Calculated properties

r2SCAN meta-GGA gives CdNiCr2O6 (space group P1) (remark: another spin order may be lower) a net moment per formula unit of 6.0 μB.

r2SCANh gives monoclinic Rb2PdAu2(CN)4 (space group C2/c, No. 15) a total spin moment of 0.00 μB/formula unit.

r2SCAN+rVV10 gives orthorhombic Li2CdCl4 (space group Imma, No. 74) a total spin moment of 0.00 μB/formula unit.

r2SCAN meta-GGA gives trigonal ZnTaAsO6 (space group P312, No. 149) a M_tot per f.u. of 0.00 μB.

r2SCAN meta-GGA gives trigonal calcium carbonate (space group P321, No. 150) a total magnetic moment of 0.00 μB per formula unit.

HSE06 hybrid DFT predicts that trigonal Pb2NiF6 (space group P-3m1, No. 164) (remark: other calculations of this phase find no net moment) has a net moment per formula unit of 2.00 μB.

r2SCAN meta-GGA predicts that alpha-ThSi2-type americium disilicide has a magnetic moment of 0.00 μB/formula unit.

r2SCAN meta-GGA gives rhombohedral LaCdAsO (space group R-3m, No. 166) a total spin moment of 0.00 μB/formula unit.

r2SCAN+U gives triclinic Ag6CoF12 (space group P-1, No. 2) a net magnetic moment of 1.00 μB/formula unit.

r2SCAN meta-GGA predicts that Ti6AlGe (space group P-6m2) has a magnetic moment per formula unit of 0.00 μB.

r2SCAN+U+rVV10 gives monoclinic Ti3OCl7 (space group Cm, No. 8) a total moment μ_tot of 0.00 μB per formula unit.

HSE06 hybrid DFT predicts that orthorhombic Fe2Co (space group Cmcm, No. 63) has a magnetic moment of 7.42 μB/formula unit.

r2SCAN+rVV10 gives triclinic Tc2Se3S (space group P-1, No. 2) a net magnetic moment of 0.00 μB per formula unit.

PBE+U gives rhombohedral Y3BiMn4O14 (space group R-3m, No. 166) (remark: another spin order may be lower) a total magnetic moment of 11.99 μB per formula unit.

r2SCAN meta-GGA gives trigonal Ti2Ni3Zn (space group P-3m1, No. 164) (remark: the magnetic order is undecided) a magnetic moment of 0.00 μB per formula unit.

r2SCAN meta-GGA predicts that hexagonal Ti3Mn3GeAs2 (space group P-62m, No. 189) has a magnetic moment per formula unit of 7.76 μB.